tetragonal intermetallic BaAgZnGa$_{2}$ (I$\bar{4}$m2, no. 119) by r2SCAN → ρ × λ (worst axis) 15.9 ×10⁻¹⁶ Ω m²
tetragonal BaRhSnGe (barium rhodium tin germanide) (P4/nmm, no. 129) by r2SCAN → ρ × λ (worst axis) 76.2 ×10⁻¹⁶ Ω m²